First-principles data

Compound, Symmetry, Functional, Result
KAlHfSiN4, P21/m, r2SCAN+rVV10, volume of the conventional unit cell 194.1 Å³; number of atoms in the cell 16
palladium nickel silicide PdNiSi, F-43m, DFT-r2SCAN, unit cell volume 171.0 Å³; number of atoms in the cell 12
AuGeP, C2, DFT-r2SCAN, cell volume V 240.0 Å³; number of atoms in the cell 12
CaPbCdO2I2, Cm, DFT-r2SCAN, volume of the conventional unit cell 350.6 Å³; number of atoms in the cell 14; volume per atom 25.04 Å³